Formula, Space group, Case, Method, Remark, Result
Ca4FeMg3O24Si8, No. 1, -, r2SCAN+U, -, VBM offset between the two spin channels 1.33 eV; onset of opposite-spin states above the bottom of the conduction band 0.00 eV
Ag7F12Sc, No. 148, -, DFT-r2SCAN, -, ⟨ωph⟩ 172 cm^-1; Debye temperature θD from the average phonon frequency 330 K; largest phonon band gap 56 cm^-1; energy of zero-point lattice vibrations 32.0 meV per atom; cv at 298 K 0.449 J/g·K
Pbca HfO2(001)/Fm-3m Tl2PtCl6(100), -, -, r2SCAN+rVV10, -, work of separation per unit area 0.27 J m⁻²; shortest interfacial contact distance 2.67 Å; interfacial dipole 0.61 eV
ZrS2, P63mc, Sc on Zr's site, DFT-HSE06, further charges may be stable, charge-state transition level (−1/+1) referenced to the VBM 0.04 eV; charge-state transition level (−1/+1) under the CBM 1.75 eV
InMnV6, No. 200, -, DFT-r2SCAN, -, logarithmic derivative of the magnetic moment with respect to volume 2.22; bulk modulus (K) 156 GPa
Nb2Te4V, No. 12, -, DFT-r2SCAN, -, average net Bader charge per Nb atom 1.07 e; average net Bader charge per V atom 1.09 e; average net Bader charge per Te atom -0.81 e
Cs2La2Ti3O10, Fmm2, -, DFT-r2SCAN, -, nearest-neighbour Ti–O distance 1.75 Å; nearest-neighbour La–O distance 2.53 Å; nearest-neighbour Cs–O distance 2.87 Å
Au3Ba2Ga, No. 25, -, DFT-r2SCAN, -, enthalpy of formation -0.75 eV atom⁻¹